Simulation summary

We ran r²SCAN+D4 on α-silver(I) carbonate and found that its conventional cell volume (Z = 3) is 227.7 Å³ and its volume per atom is 12.65 Å³.
We ran DFT-LDA on VFe (Pm-3m, cubic) and found that its unit cell volume is 22.16 Å³ and its number of formula units Z is 1.